Computed values

According to G₀W₀@r2SCAN, hexagonal CsRbAg$_{2}$(NO$_{3}$)$_{2}$F$_{2}$ (P$\bar{6}$m2, #187) has a minimum direct band gap E$_{g}$ (G0W0 on r2SCAN) of 5.37 eV and a smallest vertical gap minus band gap by single-shot GW on r2SCAN orbitals of 0.45 eV.
According to G₀W₀@r2SCAN, Ca16Si3Sb2Te7 (P1) (start: r²SCAN) has a minimum direct band gap E$_{g}$ (G0W0 on r2SCAN) of 2.06 eV and a smallest vertical gap minus band gap by single-shot GW on r2SCAN orbitals of 0.19 eV.